| Formula | Space group | Functional | Result |
|---|---|---|---|
| TlBiTe₂ (thallium bismuth telluride) | R3m, No. 160 | PBEsol | unit cell volume (hexagonal axes) 411.0 Å³; number of formula units Z 3 |
| Y₂PdAl | Amm2, No. 38 | r²SCAN | unit cell volume 189.9 Å³; number of atoms in the cell 8; volume per atom 23.74 Å³ |
| La₂AuGa₃ | Pmm2, No. 25 | r²SCAN | unit cell volume (Z = 1) 145.4 Å³ |
| HfTe₈ | P-31m, No. 162 | r²SCAN+rVV10 | unit cell volume 301.1 Å³; number of atoms in the cell 9 |
| MnFePtNi9 | P4mm | MACE-MPA-0 (machine-learned potential) | unit cell volume (12 atoms) 139.4 Å³ |
| Ag₃PS₄ (silver thiophosphate) | Pmn2₁, No. 31 | r²SCAN+D3(BJ)-ATM | unit cell volume 335.5 Å³; number of atoms in the cell 16 |
| LuAl | Pm-3m, No. 221 | HSEsol | unit cell volume 42.55 Å³; number of atoms in the cell 2 |
| Mo6AlGe | Pm-3 | MACE-MPA-0 (machine-learned potential) | unit cell volume (Z = 1) 123.0 Å³ |
| Sr₂PuO₅ | C2/c, No. 15 | r²SCAN+U | unit cell volume 512.0 Å³; number of formula units Z 4 |
| Sr₄Ta₂O₉ | P-3c1, No. 165 | HSE06 | unit cell volume (Z = 2) 458.1 Å³ |
| CuMg₄As₃ | P-6m2, No. 187 | SevenNet-0 (machine-learned potential) | unit cell volume 169.3 Å³; number of atoms in the cell 8 |
| InBSb₂ | R3m, No. 160 | PBE | unit cell volume (hexagonal axes) 321.7 Å³; number of atoms in the cell 12 |
| tetragonal SRO | I4/mcm, No. 140 | PBEsol | unit cell volume (Z = 4) 238.3 Å³ |
| CaHgO₂ | R-3m, No. 166 | r²SCAN+rVV10 | unit cell volume (hexagonal axes, 12 atoms) 203.3 Å³; volume per atom 16.94 Å³ |
| NiO(OH) | C2/c | r²SCAN+U | unit cell volume (32 atoms) 279.7 Å³; volume per atom 8.740 Å³ |
| Pb₂O₃ (lead sesquioxide) | P2₁/c, No. 14 | r²SCAN+rVV10 | unit cell volume 306.8 Å³; number of atoms in the cell 20 |